Computed values

Task: estimate the PBEsol result for Mg6CuAl [Amm2].
Answer: unit cell volume (16 atoms) 311.3 Å³

Task: estimate the r²SCAN result for NiAg2In3 [P3m1].
Answer: unit cell volume (6 atoms) 118.5 Å³

Q: What does r2SCAN+D3(BJ)-ATM give for AlBiCu<sub>2</sub>OSe<sub>3</sub> [P1, #1]?
A: The conventional cell volume (Z = 1) is 161.6 Å³.

Q: What does SevenNet-l3i5+D3(BJ) (machine-learned potential) give for cotunnite-type calcium fluoride?
A: The unit cell volume (Z = 4) is 150.2 Å³ and the volume per atom is 12.51 Å³.

Q: What does PBEsol give for In<sub>8</sub>PbO<sub>8</sub> [Fm-3m, #225]?
A: The unit-cell volume (Z = 4) is 1213 Å³.

Task: estimate the MACE-MPA-0 (machine-learned potential) result for Bi<sub>2</sub>VTi<sub>4</sub> [I4/mcm, #140].
Answer: conventional cell volume 559.2 Å³ and number of formula units Z 4

Task: estimate the PET-OMAD-S (machine-learned potential) result for VTa<sub>2</sub>C<sub>2</sub> [R-3m, #166].
Answer: cell volume V (hexagonal axes, 15 atoms) 174.9 Å³

Task: estimate the r2SCAN+rVV10 result for PtRu<sub>2</sub>Nb [P4/mmm, #123].
Answer: unit cell volume 58.56 Å³ and number of atoms in the cell 4

Q: What does r²SCAN give for Rh<sub>8</sub>Y<sub>3</sub>Ca [R3m, #160]?
A: The cell volume V (hexagonal axes) is 632.2 Å³, the number of atoms in the cell is 36 and the volume per atom is 17.56 Å³.

Q: What does r2SCAN+rVV10 give for K<sub>3</sub>SbTe<sub>3</sub> [P2<sub>1</sub>3, #198]?
A: The cell volume (28 atoms) is 1094 Å³.

Task: estimate the r²SCAN result for rock-salt LiCl [Fm-3m].
Answer: conventional cell volume 131.6 Å³, number of atoms in the cell 8 and volume per atom 16.45 Å³

Q: What does PBEsol give for ZrHfC2 [R3m]?
A: The cell volume V (hexagonal axes, 24 atoms) is 379.7 Å³.

Q: What does PBE give for MoHf<sub>2</sub>N<sub>3</sub> [P-3m1, #164]?
A: The conventional cell volume (Z = 1) is 67.09 Å³.

Q: What does PBE give for beta-KSiH3 [Pnma]?
A: The cell volume V (20 atoms) is 330.0 Å³.

Q: What does PBEsol give for Al<sub>2</sub>NbTi<sub>2</sub> [Pmn2<sub>1</sub>, #31]?
A: The cell volume is 322.8 Å³, the number of atoms in the cell is 20 and the volume per atom is 16.14 Å³.

Q: What does BEEF-vdW give for La2Pd4Zn3Hg [C222]?
A: The cell volume is 424.3 Å³ and the number of formula units Z is 2.